Simulation summary

Te2SeO9 [P-3m1, #164] by GGA-PBE -> conventional cell volume 163.5 Å³, number of formula units Z 1
MoIr4Al3 [P4/mmm] by DFT-LDA -> conventional cell volume (Z = 1) 110.2 Å³
Si-III by GGA-PBEsol -> conventional cell volume 288.2 Å³, number of atoms in the cell 16
Ba2SiO4 [P21/m, #11] by LAK -> conventional cell volume (Z = 2) 255.1 Å³
Ga2Mg5Bi [I4/mmm, #139] by r²SCAN -> conventional cell volume 342.8 Å³, number of formula units Z 2
MnFeCoSi [F-43m] by r²SCAN+rVV10 -> conventional cell volume 170.9 Å³, number of formula units Z 4
Sc4Pd3Sn [Im-3m] by r²SCAN -> conventional cell volume 305.3 Å³, number of formula units Z 2
In2SbBi [P4mm] by vdW-DF-cx -> conventional cell volume (Z = 1) 118.0 Å³, volume per atom 29.49 Å³